- Ta2ZnAl (space group Amm2): r2SCAN states at the Fermi level per eV per atom of its element (Ta 5d) 0.74, states at the Fermi level per eV per atom of its element (Zn 3d) 0.015, states at the Fermi level per eV per atom of its element (Al 3p) 0.15
- MgCrPd14 (space group P4/mmm): r2SCAN elastic constant (C11) 255 GPa, elastic constant (C12) 99.3 GPa, elastic constant (C13) 151 GPa, elastic constant (C33) 208 GPa, elastic constant (C44) 75.5 GPa, elastic constant (C66) 27.7 GPa